According to r2SCAN+U, Y2CrTiO6 in P21/c has a Weiss temperature θW of -21 K.
According to r2SCAN+rVV10, TcI4 in P2/c has a Weiss temperature θW of -179 K.